Calculated properties

Formula & Symmetry & System & Functional & Remark & Result \\
\hline
MnSe2O5 & Pbcn & - & r2SCAN+U & - & Vzz(Mn) -1.12 ×10²¹ V/m²; ηQ(Mn) 0.67; size of the Mn NMR quadrupolar coupling CQ 8.90 MHz; highest nuclear quadrupole resonance frequency of manganese 2.49 MHz; Vzz(Se) -36.7 ×10²¹ V/m²; ηQ(Se) 0.46 \\
cubic GaN(110)/YF3(010) junction & - & - & r2SCAN+rVV10 & - & work of separation W_sep 1.22 J m-2; shortest nearest-neighbor distance across the interface 1.94 Å; interface dipole 0.413 eV \\
Sr2AgAl3Ge4 & P-4m2 & - & DFT-r2SCAN & - & strontium 4d density of states at the Fermi energy per eV per strontium atom 0.10; silver 4d density of states at the Fermi energy per eV per silver atom 0.038; aluminum 3p density of states at the Fermi energy per eV per aluminum atom 0.11; germanium 4s density of states at the Fermi energy per eV per germanium atom 0.031; germanium 4p density of states at the Fermi energy per eV per germanium atom 0.21 \\
Na2CaPuF8 & I-4m2 & - & r2SCAN+U & - & energy above the hull (EAH) 0.0 meV/atom; theoretical density 4.98 g/cm³ \\
Fd-3m MgAl2O4(111) on C2/m NiPS3(001) & - & - & r2SCAN+rVV10 & - & work of separation W_sep 0.774 J m-2; shortest nearest-neighbor distance across the interface 2.34 Å; interface dipole -0.800 eV \\
AgSbS & C2/m & - & revTPSS & - & V/N 23.0 Å³/atom \\
Fr2AmB2O7 & C2/c & - & DFT-r2SCAN & - & ΔEf -2.37 eV atom⁻¹ \\
RbKSbF5 & Cmcm & - & DFT-HSE06 & - & calculated bandgap 6.08 eV \\
FeGa2Se4 & I-4 & - & DFT-r2SCAN & - & ΔEf -0.61 eV atom⁻¹ \\
YIrSn3 & I4mm & - & DFT-r2SCAN & - & Ir–Sn nearest-neighbor distance 2.52 Å; Y–Sn nearest-neighbor distance 3.41 Å \\
FeCo2Ni2 & I4mm & - & PBEsol+DMFT & - & max. long-lived d moment (PM state) 1.881 μB; instantaneous d-shell moment (maximum over sites) 2.430 μB \\
SrLaRu2Ge2 & P4mm & - & DFT-r2SCAN & metallic, and in good metals electrons carry most of the heat & κe (Wiedemann–Franz, 300 K) 9.4 W/(m K); Pugh's ductility index (B/G) 1.54; longitudinal wave velocity 3.84 km/s; vt 2.26 km/s; mean acoustic wave velocity 2.51 km/s; Debye temperature 263 K; amorphous limit of the lattice thermal conductivity 0.58 W/(m K) \\
CaTiNi2 & P4/mmm & - & DFT-r2SCAN & - & ε′(633 nm) 1.5; imaginary part of the relative permittivity at 633 nm 20 \\
CsLiOsH6 & Cm & - & r2SCAN shifted to the HSE06 gap & - & long-wavelength refractive index 1.94; ε∞ 3.78; n(589 nm) 2.04; static electronic birefringence 0.188; birefringence value (Δn) at λ = 589 nm 0.322; threshold energy for direct absorption of 1 per micrometer 3.00 eV \\
Ru3Co6Cu5 & P3m1 & - & DFT-PBEsol & doubtful & N(E) within ~0.4 eV of EF 0.945 states/eV per atom; spin polarization P close to the Fermi level -25.85 %; maximum local spin moment 1.635 μB \\
MgPt6Al & P4/mmm & - & DFT-r2SCAN & - & ΔEf -0.67 eV atom⁻¹ \\
BaAg2In6 & P4/mmm & - & DFT-r2SCAN & - & bulk elastic modulus 47 GPa \\
USb2O6 & C2/m & electrons & r2SCAN+SOC & The undoped crystal's own electrons and holes change the coefficient by 10 μV/K or more up to 10¹⁹ per cm³ at 900 K, and the second set's often at heavier doping and lower temperature too. Those values, of which some even have their sign reversed, hang on the gap, and on giving electrons and holes the same relaxation time. r2SCAN usually makes a gap too narrow. HSE06 gives these bands a gap of 2.43 eV; The electrons are so heavy that they may hop rather than move in bands, which the calculation assumes & S at carrier concentration 1e+18 cm⁻³ and T = 900 K 656 μV/K; S at carrier concentration 1e+19 cm⁻³ and T = 900 K -452 μV/K; S at carrier concentration 1e+20 cm⁻³ and T = 900 K -452 μV/K; S at carrier concentration 1e+21 cm⁻³ and T = 900 K -254 μV/K \\
BaSrMgP2 & Cmc21 & - & r2SCAN+rVV10 & - & bulk elastic modulus 42 GPa \\
Ba3Cu11 & Immm & - & DFT-r2SCAN & - & ε2^inter(0.5 eV) 58; ε2^inter(0.75 eV) 46; ε2^inter(1 eV) 37; ε2^inter(1.25 eV) 25; ε2^inter(1.5 eV) 22; ε2^inter(2 eV) 13 \\
Y4Au2In5 & P2/m & - & DFT-r2SCAN & - & ΔEf -0.70 eV atom⁻¹ \\
Pd3Zn & Pmmn & - & DFT-r2SCAN & - & ε′(633 nm) -7.2; imaginary part of the relative permittivity at 633 nm 21 \\
Sc2Rh2Ga3 & C2/m & - & DFT-r2SCAN & - & bulk elastic modulus 124 GPa \\
Sc2MgTiO & P4/mmm & - & DFT-r2SCAN & - & optical reflectivity R at 450 nm 49 %; optical reflectivity R at 550 nm 44 %; optical reflectivity R at 633 nm 48 %; optical reflectivity R at 650 nm 49 % \\